Simulation summary

DFT-r2SCAN gives RaSiO<sub>3</sub> (Pm-3m, No. 221) (remark: or more) an electrons' least distance to the next band, among the states near their edge of 5.00 eV and an electrons' distance to the next band at their edge of 5.00 eV.
HSE06+D3(BJ) predicts that AsSe<sub>2</sub>S<sub>3</sub>F (P1, No. 1) (remark: doubtful: it relaxed to a cell whose proportions differ from the given one's by over 8%) has a hole mass (harmonic mean over directions) of 0.573 m_e, a shear modulus (Hill average) of 7.59 GPa, a Young's modulus (Hill average) of 19.53 GPa, a highest zone-centre vibration of the computed cell of 561.5 cm⁻¹, an energy of mixing from AsS5F and AsSe5F in the P1 structure of 18.88 meV/atom and a Poisson's ratio (Hill average) of 0.287.
r²SCAN shifted to the HSE06 gap predicts that SrSnSiS<sub>4</sub> (P2<sub>1</sub>/m, No. 11) has an onset of direct absorption at 1 per μm of 3.27 eV, a theoretical onset above band gap of 0.52 eV, an onset of direct absorption at 10 per μm of 3.55 eV, a direct absorption at 589 nm of 0.00 per μm and an efficiency of an ideal solar cell 0.5 μm thick by direct absorption of 2.3 %.
DFT-PBEsol gives IrPdO<sub>4</sub> (Cmmm, No. 65) (biaxially strained by +1.5% in the (001) plane) a density of states within about 0.2 eV of the Fermi level of 0.700 states/eV per atom, a spin polarisation near the Fermi level of 6.05 % and a largest spin moment on one atom of 0.233 μB.